MgLi₃ (Pmm2, orthorhombic) by r2SCAN+rVV10 => elongation of the Wulff shape 1.01, flatness of the equilibrium crystal habit 1.005, dominant facet family's share of the equilibrium crystal shape (ECS) area 27 %, weighted surface energy of the Wulff shape 0.66 J/m2, E_f of a 5 nm nanoparticle 0.085 eV per atom, Wadell sphericity of the Wulff polyhedron 0.97
tetragonal CeC2 (I4/mmm) by DFT (r2SCAN) => elongation of the Wulff shape 1.37, flatness of the equilibrium crystal habit 1, dominant facet family's share of the equilibrium crystal shape (ECS) area 72 %, weighted surface energy of the Wulff shape 0.85 J/m2, E_f of a 5 nm nanoparticle -0.187 eV per atom
Ru₃Sr₆O₁₄ (P3, trigonal) by r2SCAN+rVV10 => elongation of the Wulff shape 1, flatness of the equilibrium crystal habit 1, dominant facet family's share of the equilibrium crystal shape (ECS) area 52 %, weighted surface energy of the Wulff shape 0.70 J/m2, E_f of a 5 nm nanoparticle -2.124 eV per atom, Wadell sphericity of the Wulff polyhedron 0.92
BaAg6Sn2 (P4/mmm) by r2SCAN+rVV10 => elongation of the Wulff shape 1, flatness of the equilibrium crystal habit 1.151, dominant facet family's share of the equilibrium crystal shape (ECS) area 28 %, weighted surface energy of the Wulff shape 0.96 J/m2, E_f of a 5 nm nanoparticle -0.038 eV per atom, Wadell sphericity of the Wulff polyhedron 0.96
VTi₃C₄ (Cmmm, orthorhombic) by DFT (r2SCAN) => elongation of the Wulff shape 1.05, flatness of the equilibrium crystal habit 1, weighted surface energy of the Wulff shape 1.58 J/m2, E_f of a 5 nm nanoparticle -0.729 eV per atom, Wadell sphericity of the Wulff polyhedron 0.81
Ta₂HfC₃ (Immm, orthorhombic) by DFT (r2SCAN) => elongation of the Wulff shape 1.01, flatness of the equilibrium crystal habit 1, weighted surface energy of the Wulff shape 1.79 J/m2, E_f of a 5 nm nanoparticle -0.656 eV per atom, Wadell sphericity of the Wulff polyhedron 0.81
Ta4C3N (Pm-3m) by DFT (r2SCAN) => elongation of the Wulff shape 1, flatness of the equilibrium crystal habit 1, dominant facet family's share of the equilibrium crystal shape (ECS) area 100 %, weighted surface energy of the Wulff shape 1.574 J/m2, E_f of a 5 nm nanoparticle -0.614 eV per atom
ZnNa₂GeS₄ (I-4, tetragonal) by r2SCAN+rVV10 => elongation of the Wulff shape 1.07, flatness of the equilibrium crystal habit 1, E_f of a 5 nm nanoparticle -0.887 eV per atom, {001} Wulff area fraction 2.6 %